DFT results

Formula & Space group & Theory & Density [g cm⁻³] & ⟨dNN⟩ [angstrom] & Unit-cell parameter a [angstrom] & Average distance from the Nb site to its 4 nearest neighbors [angstrom] \\
\hline
aluminium niobate (AlNbO4) & No. 216 & DFT-HSE06 & 2.174 & 1.760 & 8.251 & 1.826 \\